compound; symmetry; case; theory; result
hexagonal lanthanum chloride; -; evaluated at temperature T = 600 K; r²SCAN+rVV10; "median free path of the heat carriers 8.8 nm; median v_g of heat-carrying phonons 2.1 km s⁻¹; median τ of heat-carrying phonons 3.4 ps"
Cr4W4Ta; I4/mmm; -; SevenNet-0 (machine-learned potential); E_f -0.17 eV/atom